Calculations on EuGdSe2 (R-3m) with r²SCAN+rVV10 yield a magnetic moment of 0.18 μB per formula unit. With r2SCAN, we obtain for Fe3PtPdNi7 (Pmmm) (remark: another spin order may be lower) a magnetic moment of 15.47 μB per formula unit. With LDA, we obtain for TiCrIr6 (P4/mmm) a magnetic moment of 0.28 μB per formula unit. Calculations on NiFe (P-6m2) with PBEsol yield a magnetic moment of 3.08 μB per formula unit. With r²SCAN+rVV10, we obtain for SrCuN (P42/mmc) a magnetic moment of 0.00 μB per formula unit. With r2SCAN, we obtain for SrZr4Al2C3 (P-3m1) a magnetic moment of 0.00 μB per formula unit. Calculations on V4O7F5 (P1) with r²SCAN+U yield a magnetic moment of 0.00 μB per formula unit. Calculations on La2AsTe (R-3m) with PBE yield a magnetic moment of 0.00 μB per formula unit. With r2SCAN, we obtain for KVO(BO3) (P-6) a magnetic moment of 0.00 μB per formula unit. With r²SCAN+U, we obtain for Mn2O3 (Pca2_1) a magnetic moment of 0.00 μB per formula unit. Calculations on Na6CeO5 (Cmcm) with r2SCAN yield a magnetic moment of 0.00 μB per formula unit. Calculations on CrTe5 (P2/m) with r2SCAN (remark: the magnetic order is undecided) yield a magnetic moment of 0.00 μB per formula unit. Calculations on MgV3O8 (C2/m) with r2SCAN yield a magnetic moment of 1.00 μB per formula unit. With r2SCAN, we obtain for Sr3NbFe2O9 (P-3m1) a magnetic moment of 8.76 μB per formula unit. Calculations on Sc5ZrGe3Se3 (Cm) with HSE06 yield a magnetic moment of 0.00 μB per formula unit. With r²SCAN+U+rVV10, we obtain for Rb2AgCrCl6 (Fm-3m) a magnetic moment of 0.00 μB per formula unit. With HSE06+D3, we obtain for TlSn2Br5 (I4/mcm) a magnetic moment of 0.00 μB per formula unit. With r2SCAN, we obtain for CoSn (Pm-3m) (remark: another spin order may be lower) a magnetic moment of 1.00 μB per formula unit. With r²SCAN+rVV10, we obtain for KSb2Cl7 (Ima2) a magnetic moment of 0.00 μB per formula unit. Calculations on MgCl2 (P4_2/mnm) with r2SCAN yield a magnetic moment of 0.00 μB per formula unit. Calculations on Sr2CdIrO6 (P2_1/c) with r2SCAN yield a magnetic moment of 0.00 μB per formula unit. With HSEsol, we obtain for Cu2CrGaO4 (C2/m) a magnetic moment of 0.00 μB per formula unit. Calculations on alpha-Co2SiO4 with BEEF-vdW yield a magnetic moment of 1.50 μB per formula unit. Calculations on Cr2GaC (P6_3/mmc) with r2SCAN (remark: in its own antiferromagnetic order) yield a magnetic moment of 0.00 μB per formula unit.